Computed values

the study of a defect (r2SCAN+rVV10, against HSE06's band edges) predicts that Cr on Sn's site in MgZnSn2As4 (I-4) has a defect's formation energy in mid-gap, under the growth that favours it of 1.61 eV and a defect's formation energy in mid-gap on its cheapest site, under the growth that favours it of 1.61 eV.

r²SCAN gives SmZnPO (R-3m, #166) (at 300 K) a lattice thermal conductivity (a) of 11 W/(m K), a lattice thermal conductivity (b) of 11 W/(m K) and a lattice thermal conductivity (c) of 5.8 W/(m K).